Simulation summary

Q: What does DFT-r2SCAN give for Ir2ZrGe (No. 63)?
A: The shear modulus μ is 67.0 GPa, the modulus of elasticity is 183 GPa, the ν is 0.36, the mass density is 14 g/cc, the bulk modulus under hydrostatic loading is 217 GPa and the elastic anisotropy (universal index) is 3.2.

Task: estimate the r2SCANh result for Ba8Zn15SnO24 (No. 42).
Answer: ΔH_f -2.0 eV per atom